First-principles data

tetragonal TaIr$_5$Ga$_4$ (P4/mmm) was studied in r²SCAN, where its convex hull distance ΔE$_{hull}$ equals 86 meV per atom, its cohesive energy (E$_{coh}$) equals 6.01 eV per atom, its DOS at E$_F$ equals 0.26 per eV per atom, its Sommerfeld constant without mass enhancement equals 6.0 mJ/(mol K²), its D$_{calc}$ equals 16.61 g/cm3 and its energy of formation including the spin-orbit interaction equals -0.491 eV per atom.

Within PBEsol+DMFT, monoclinic Hf$_4$Mo (C2/m) is found to have a γ of 12.825 mJ/(mol K²).

FeS (Cmme) was studied in r²SCAN+rVV10, where its vib. entropy (50 K) equals 5.4 J/(mol K), its vib. entropy (100 K) equals 16.2 J/(mol K), its vib. entropy (200 K) equals 38.0 J/(mol K), its vib. entropy (298 K) equals 54.6 J/(mol K), its vib. entropy (600 K) equals 87.4 J/(mol K) and its vib. entropy (1000 K) equals 112.4 J/(mol K). When FeS (troilite, P-62c) is measured, the standard entropy is 60.29 J/(mol K) (298 K).

Ba2Pt6AlSi (R-3m) was studied in r²SCAN, where its convex hull distance ΔE$_{hull}$ equals 61 meV per atom, its cohesive energy (E$_{coh}$) equals 5.54 eV per atom, its DOS at E$_F$ equals 0.58 per eV per atom, its Sommerfeld constant without mass enhancement equals 13.8 mJ/(mol K²), its D$_{calc}$ equals 11.66 g/cm3 and its energy of formation including the spin-orbit interaction equals -0.864 eV per atom.